Computed values

silver indium tungsten oxide (AgInW2O8) [P2/c] by HSE06 → clamped-ion dielectric permittivity ε(∞) 4.32, minimum optical phonon frequency at q = 0 51 cm⁻¹, top of the phonon spectrum at Γ with the LO–TO correction applied 994 cm⁻¹
manganese aluminum titanium oxide MnAl2TiO6 [R3] by r2SCAN+U and HSE06 → clamped-ion dielectric permittivity ε(∞) 4.20, ionic contribution to the dielectric constant 11.2, refractive index n 2.05, linear birefringence 0.055, reflectivity below the band gap 0.118, optical polarizability 11.8 Å³ per formula unit
bismuth scandium molybdenum oxide Bi3ScMo2O12 [C2/c] by HSE06 → clamped-ion dielectric permittivity ε(∞) 4.79, refractive index n 2.19, linear birefringence 0.058, reflectivity below the band gap 0.139, optical polarizability 33.9 Å³ per formula unit
CaVSb2O8 [Cmmm] by HSE06 → clamped-ion dielectric permittivity ε(∞) 4.40, refractive index n 2.10, linear birefringence 0.206, reflectivity below the band gap 0.126, optical polarizability 18.0 Å³ per formula unit
strontium gadolinium oxide SrGd2O4 [Fd-3m] by r2SCAN and HSE06 → clamped-ion dielectric permittivity ε(∞) 3.42, ionic contribution to the dielectric constant 11.5, refractive index n 1.85, linear birefringence 0.000, reflectivity below the band gap 0.089, optical polarizability 13.0 Å³ per formula unit
alpha-aluminium oxide [R-3c] by r2SCAN → clamped-ion dielectric permittivity ε(∞) 3.06, ionic contribution to the dielectric constant 6.88, refractive index n 1.75, linear birefringence 0.009, reflectivity below the band gap 0.074, optical polarizability 4.13 Å³ per formula unit; vs measured: electronic permittivity = 3.1 (single crystal, 300 K), refractive index = 1.76 (sapphire, birefringent), size of the birefringence = 0.008 (corundum, single crystal, visible)
tetragonal perovskite RbTaO3 [P4mm] by r2SCAN → clamped-ion dielectric permittivity ε(∞) 4.79, minimum optical phonon frequency at q = 0 7 cm⁻¹, top of the phonon spectrum at Γ with the LO–TO correction applied 770 cm⁻¹
silver ruthenium oxide Ag3RuO4 [P4122] by HSE06 → clamped-ion dielectric permittivity ε(∞) 8.04, refractive index n 2.84, linear birefringence 0.008, reflectivity below the band gap 0.229, optical polarizability 17.9 Å³ per formula unit
strontium scandate (SrSc2O4) [Fd-3m] by HSE06 → clamped-ion dielectric permittivity ε(∞) 3.56, refractive index n 1.89, linear birefringence 0.000, reflectivity below the band gap 0.094, optical polarizability 10.9 Å³ per formula unit
Zn2ScSbO6 [R3] by r2SCAN → clamped-ion dielectric permittivity ε(∞) 4.22, ionic contribution to the dielectric constant 14.3, refractive index n 2.06, linear birefringence 0.032, reflectivity below the band gap 0.119, optical polarizability 13.7 Å³ per formula unit
strontium palladium fluoride Sr2PdF6 [Cmce] by HSE06 → clamped-ion dielectric permittivity ε(∞) 2.32, refractive index n 1.52, linear birefringence 0.031, reflectivity below the band gap 0.043, optical polarizability 10.2 Å³ per formula unit
AgAlSiO4 [I-4] by r2SCAN → clamped-ion dielectric permittivity ε(∞) 2.83, ionic contribution to the dielectric constant 3.29, refractive index n 1.68, linear birefringence 0.004, reflectivity below the band gap 0.065, optical polarizability 8.59 Å³ per formula unit
Na-Zn-Sn compound Na6ZnSn2 [C2/m] by HSE06 → clamped-ion dielectric permittivity ε(∞) 14.8, refractive index n 3.85, linear birefringence 0.690, reflectivity below the band gap 0.345, optical polarizability 49.5 Å³ per formula unit
Cd2Ta2O7 [Fd-3m] by r2SCAN → clamped-ion dielectric permittivity ε(∞) 5.15, ionic contribution to the dielectric constant 114, refractive index n 2.27, linear birefringence 0.000, reflectivity below the band gap 0.151, optical polarizability 19.4 Å³ per formula unit
cobalt hydroxide phosphate (Co2(PO4)(OH)) [Pnnm] by HSE06 → clamped-ion dielectric permittivity ε(∞) 2.90, refractive index n 1.70, linear birefringence 0.030, reflectivity below the band gap 0.068, optical polarizability 9.37 Å³ per formula unit
barium samarium indium sulfide Ba3SmInS6 [R-3c] by r2SCAN and r2SCAN+rVV10 → clamped-ion dielectric permittivity ε(∞) 5.45, ionic contribution to the dielectric constant 9.39, refractive index n 2.33, linear birefringence 0.138, reflectivity below the band gap 0.160, optical polarizability 42.0 Å³ per formula unit
nickel manganese oxide NiMn5O12 [C2/m] by HSE06 → clamped-ion dielectric permittivity ε(∞) 6.84, refractive index n 2.62, linear birefringence 1.203, reflectivity below the band gap 0.200, optical polarizability 29.3 Å³ per formula unit
CuGaTeS [I212121] by r2SCAN → clamped-ion dielectric permittivity ε(∞) 9.77, ionic contribution to the dielectric constant 2.53, refractive index n 3.13, linear birefringence 0.036, reflectivity below the band gap 0.266, optical polarizability 16.2 Å³ per formula unit
defect chalcopyrite HgIn2Te4 by HSE06 → clamped-ion dielectric permittivity ε(∞) 9.05, refractive index n 3.01, linear birefringence 0.018, reflectivity below the band gap 0.251, optical polarizability 42.8 Å³ per formula unit; vs measured: HgIn2Te4 (defect stannite, I-42m): electronic permittivity = 8.57 (single crystal, in the basal plane, 300 K, infrared reflectivity)
thiospinel Co2MnS4 by r2SCAN and HSE06 → clamped-ion dielectric permittivity ε(∞) 9.83, ionic contribution to the dielectric constant 0.60, refractive index n 3.14, linear birefringence 0.000, reflectivity below the band gap 0.267, optical polarizability 20.0 Å³ per formula unit
magnesium vanadium oxide MgV3O8 [C2/c] by HSE06 → clamped-ion dielectric permittivity ε(∞) 4.01, refractive index n 2.00, linear birefringence 0.061, reflectivity below the band gap 0.111, optical polarizability 17.8 Å³ per formula unit
Ta3SBr7 [Cm] by HSE06 → clamped-ion dielectric permittivity ε(∞) 5.57, refractive index n 2.36, linear birefringence 0.456, reflectivity below the band gap 0.164, optical polarizability 39.6 Å³ per formula unit
Na2BaTi2Si4O14 [Ima2] by r2SCAN (remark: has imaginary modes) → clamped-ion dielectric permittivity ε(∞) 3.09, refractive index n 1.76, linear birefringence 0.033, reflectivity below the band gap 0.076, optical polarizability 28.8 Å³ per formula unit, highest LO frequency of the IR-active modes 1235 cm⁻¹; vs measured: refractive index = 1.732 (batisite, at 589 nm, middle principal value)
barium copper zinc fluoride BaCuZn2F8 [P-1] by HSE06 → clamped-ion dielectric permittivity ε(∞) 2.21, refractive index n 1.49, linear birefringence 0.065, reflectivity below the band gap 0.038, optical polarizability 11.9 Å³ per formula unit
sodium metaniobate (NaNbO3) [Cmc21] by r2SCANh → clamped-ion dielectric permittivity ε(∞) 4.22, minimum optical phonon frequency at q = 0 -94 cm⁻¹, top of the phonon spectrum at Γ with the LO–TO correction applied 872 cm⁻¹
wurtz-stannite AgCd2GaSe4 by HSE06 → clamped-ion dielectric permittivity ε(∞) 6.34, refractive index n 2.52, linear birefringence 0.025, reflectivity below the band gap 0.186, optical polarizability 32.3 Å³ per formula unit
GeRuS [Pmn21] by HSE06 → clamped-ion dielectric permittivity ε(∞) 15.4, refractive index n 3.93, linear birefringence 0.302, reflectivity below the band gap 0.353, optical polarizability 9.45 Å³ per formula unit
CuP2TeO8 [P21/m] by r2SCAN and HSE06 (remark: has imaginary modes) → clamped-ion dielectric permittivity ε(∞) 3.32, refractive index n 1.82, linear birefringence 0.198, reflectivity below the band gap 0.085, optical polarizability 15.8 Å³ per formula unit, highest LO frequency of the IR-active modes 1264 cm⁻¹
Ba-Ca-Bi compound BaCa2Bi2 [P-3m1] by HSE06 → clamped-ion dielectric permittivity ε(∞) 7.81, refractive index n 2.79, linear birefringence 0.078, reflectivity below the band gap 0.224, optical polarizability 33.2 Å³ per formula unit
lithium strontium orthophosphate (LiSrPO4) [P61] by HSE06 → clamped-ion dielectric permittivity ε(∞) 2.56, refractive index n 1.60, linear birefringence 0.008, reflectivity below the band gap 0.053, optical polarizability 7.23 Å³ per formula unit
CrNbF6 [P-1] by HSE06 → clamped-ion dielectric permittivity ε(∞) 2.44, refractive index n 1.56, linear birefringence 0.069, reflectivity below the band gap 0.048, optical polarizability 8.95 Å³ per formula unit
lanthanum silver tantalum oxide LaAgTa2O7 [I-4m2] by r2SCAN → clamped-ion dielectric permittivity ε(∞) 4.34, ionic contribution to the dielectric constant 31.7, refractive index n 2.08, linear birefringence 0.028, reflectivity below the band gap 0.124, optical polarizability 20.4 Å³ per formula unit